Computed values

formula & symmetry & theory & result \\
\hline
Ca4GeSe5 & I4, No. 79 & r²SCAN+rVV10 and r²SCAN & Fröhlich polaron coupling constant for holes 3.01; hole polaron binding energy 71 meV; polaron effective mass mp* (holes) 2.0 m_e; effective longitudinal optical phonon frequency 23 meV \\
AuBiSr2O6 & C2/m, No. 12 & r2SCAN & Fröhlich polaron coupling constant for holes 5.00; hole polaron binding energy 235 meV; effective longitudinal optical phonon frequency 43 meV \\
TiNbSbO6 & P-1 & r2SCAN & Fröhlich polaron coupling constant for holes 2.62; hole polaron binding energy 217 meV; effective longitudinal optical phonon frequency 79 meV \\
Ca4SrSe5 & C2/m, No. 12 & r²SCAN+rVV10 and r²SCAN & Fröhlich polaron coupling constant for holes 1.74; hole polaron binding energy 56 meV; polaron effective mass mp* (holes) 1.0 m_e; effective longitudinal optical phonon frequency 31 meV \\
WMo2Se2S4 & P3m1 & r²SCAN+rVV10 and r²SCAN & Fröhlich polaron coupling constant for holes 0.017; hole polaron binding energy 0.61 meV; polaron effective mass mp* (holes) 0.77 m_e \\
In3BiS6 & P2_1/m, No. 11 & r²SCAN+rVV10 and r²SCAN & Fröhlich polaron coupling constant for holes 3.48; hole polaron binding energy 90 meV; polaron effective mass mp* (holes) 5.1 m_e; effective longitudinal optical phonon frequency 25 meV \\
Li4TaNb3O12 & R3 & r2SCAN & Fröhlich polaron coupling constant for holes 4.59; hole polaron binding energy 415 meV; polaron effective mass mp* (holes) 15 m_e; effective longitudinal optical phonon frequency 84 meV \\
Al2CO & I-42d, No. 122 & r2SCAN & Fröhlich polaron coupling constant for holes 1.58; hole polaron binding energy 144 meV; effective longitudinal optical phonon frequency 89 meV \\